{"compound": "HfZr3V2N6", "space_group": "P-3m1, No. 164", "method": "GGA-PBEsol", "remark": "doubtful", "volume of the conventional unit cell (12 atoms) [Å³]": 131.2, "volume per atom [Å³]": 10.94}
{"compound": "Ni2AlB2", "space_group": "Cmmm, No. 65", "method": "GGA-PBEsol", "volume of the conventional unit cell (10 atoms) [Å³]": 90.87, "volume per atom [Å³]": 9.087}
{"compound": "GeSnO4", "space_group": "P-4m2, No. 115", "method": "AM05", "volume of the conventional unit cell [Å³]": 65.03, "number of formula units Z": 1, "volume per atom [Å³]": 10.84}
{"compound": "In2GaN3", "space_group": "Pm, No. 6", "method": "PET-MAD-S 1.6 (machine-learned potential)", "volume of the conventional unit cell [Å³]": 169.1, "number of atoms in the cell": 12}
{"compound": "Bi2ScO4F", "space_group": "C2/m, No. 12", "method": "r²SCAN+D3(BJ)-ATM", "volume of the conventional unit cell (16 atoms) [Å³]": 216.4, "volume per atom [Å³]": 13.53}
{"compound": "brannerite-type MgV2O6", "method": "r²SCAN+U", "volume of the conventional unit cell [Å³]": 202.0, "number of formula units Z": 2}
{"compound": "Rb2GaCrF6", "space_group": "Fm-3m, No. 225", "method": "r²SCAN+U", "volume of the conventional unit cell (40 atoms) [Å³]": 667.6}
{"compound": "ZrTaAg8", "space_group": "C2/m", "method": "GGA-PBEsol", "volume of the conventional unit cell [Å³]": 341.8, "number of atoms in the cell": 20}
{"compound": "Pb2ZrHfO6", "space_group": "P4mm, No. 99", "method": "GGA-PBEsol", "volume of the conventional unit cell [Å³]": 142.2, "number of formula units Z": 1, "volume per atom [Å³]": 14.22}
{"compound": "Na2MoF6", "space_group": "C2/m, No. 12", "method": "r²SCAN+U", "volume of the conventional unit cell (Z = 2) [Å³]": 343.4}
{"compound": "Al3Si6N11", "space_group": "P4bm, No. 100", "method": "PET-OMAD-S (machine-learned potential)", "volume of the conventional unit cell [Å³]": 434.7, "number of formula units Z": 2}
{"compound": "Li2CuMn3O8", "space_group": "R3m, No. 160", "method": "GGA-PBEsol", "volume of the conventional unit cell (hexagonal axes) [Å³]": 400.3, "number of formula units Z": 3}
{"compound": "Ba(BrO3)2", "space_group": "C2/c", "method": "r2SCAN meta-GGA", "volume of the conventional unit cell [Å³]": 654.5, "number of atoms in the cell": 36}
{"compound": "Rb3Sc(PO4)2", "space_group": "P-3m1, No. 164", "method": "r2SCAN meta-GGA", "volume of the conventional unit cell (Z = 1) [Å³]": 212.9}
{"compound": "Ni2CuAgC8N8", "space_group": "Amm2, No. 38", "method": "PET-OMat-S+D3(BJ) (machine-learned potential)", "volume of the conventional unit cell [Å³]": 623.7, "number of atoms in the cell": 40}
{"compound": "CsMoTeO6", "space_group": "P312, No. 149", "method": "GGA-PBEsol", "volume of the conventional unit cell [Å³]": 162.2, "number of atoms in the cell": 9}
{"compound": "Ag10P2S8ICl3", "space_group": "Cm", "method": "GGA-PBE", "volume of the conventional unit cell [Å³]": 1093, "number of formula units Z": 2, "volume per atom [Å³]": 22.77}
{"compound": "HfZrCN", "space_group": "P-6m2, No. 187", "method": "AM05", "volume of the conventional unit cell [Å³]": 96.88, "number of atoms in the cell": 8}
{"compound": "BaSrNb4O12", "space_group": "P2/m, No. 10", "method": "GGA-PBEsol", "volume of the conventional unit cell [Å³]": 241.7, "number of atoms in the cell": 18}
{"compound": "Al2Zr3Te8Cl2", "space_group": "P-3m1, No. 164", "method": "r2SCAN meta-GGA", "volume of the conventional unit cell (15 atoms) [Å³]": 496.4, "volume per atom [Å³]": 33.09}
{"compound": "Co3Ga3Ge", "space_group": "R-3m, No. 166", "method": "OFR2", "volume of the conventional unit cell (hexagonal axes, 21 atoms) [Å³]": 269.4}
{"compound": "LaNbGe3", "space_group": "P63/mmc, No. 194", "method": "r2SCAN meta-GGA", "volume of the conventional unit cell (Z = 2) [Å³]": 208.0}
{"compound": "Na5AuBr2Cl2", "space_group": "C2/m, No. 12", "method": "SOGGA", "volume of the conventional unit cell (20 atoms) [Å³]": 484.4}
{"compound": "LaAlH6", "space_group": "R-3m, No. 166", "method": "MACE-MPA-0+D3(BJ) (machine-learned potential)", "volume of the conventional unit cell (hexagonal axes) [Å³]": 226.7, "number of formula units Z": 3, "volume per atom [Å³]": 9.445}
{"compound": "K2InBiI6", "space_group": "R3, No. 146", "method": "DFT-LDA", "volume of the conventional unit cell (hexagonal axes, 30 atoms) [Å³]": 1290}
{"compound": "RbPSe6", "space_group": "Pca21", "method": "revPBE+D3", "volume of the conventional unit cell (Z = 4) [Å³]": 870.1}
{"compound": "CaRu2Zn2B", "space_group": "P4/mmm", "method": "HISS", "volume of the conventional unit cell (6 atoms) [Å³]": 94.54, "volume per atom [Å³]": 15.76}
{"compound": "RbKPdBr3Cl", "space_group": "Pm", "method": "PET-MAD-S 1.6 (machine-learned potential)", "volume of the conventional unit cell (Z = 1) [Å³]": 240.1, "volume per atom [Å³]": 34.30}
{"compound": "Ga3Al3Sb5P", "space_group": "Cm, No. 8", "method": "PET-OMAD-S (machine-learned potential)", "volume of the conventional unit cell [Å³]": 652.9, "number of atoms in the cell": 24}
{"compound": "TiV2C2", "space_group": "Immm, No. 71", "method": "GGA-PBEsol", "volume of the conventional unit cell (Z = 2) [Å³]": 108.5}
{"compound": "KY4Th3As6Te2", "space_group": "P63/mmc", "method": "r2SCAN meta-GGA", "volume of the conventional unit cell [Å³]": 897.3, "number of formula units Z": 2}
{"compound": "RuRhInSb4", "space_group": "P21/c, No. 14", "method": "r²SCAN+rVV10", "volume of the conventional unit cell (28 atoms) [Å³]": 598.9, "volume per atom [Å³]": 21.39}